We ran r2SCAN+rVV10 with HSE06 band edges on the La<sub>2</sub>SiO<sub>5</sub>(100)/Ag(001) interface and found that its barrier height Φ<sub>Bn</sub> is 2.84 eV.

We ran r2SCAN with HSE06 band edges on the interface between Yb<sub>3</sub>Si<sub>5</sub> and AlN(0001) (remark: this method failed its lab check) and found that its barrier height Φ<sub>Bn</sub> is 2.22 eV and its barrier height Φ<sub>Bp</sub> is 3.38 eV.

We ran r2SCAN+rVV10 with HSE06 band edges on ML InSe contacted by Bi(01-12) (remark: this method failed a lab check: a barrier's change between two contacts, against spectra) and found that its barrier height Φ<sub>Bn</sub> is 0.162 eV and its barrier height Φ<sub>Bp</sub> is 2.25 eV.

When the ZnF<sub>2</sub>(110)/Ga(010) interface is calculated with r2SCAN+rVV10 with HSE06 band edges, the barrier height Φ<sub>Bn</sub> is 1.25 eV.